DFT results

When Zr7Cu4S16 (R3m) is calculated with r2SCAN, the calculated least direct gap is 0.46 eV.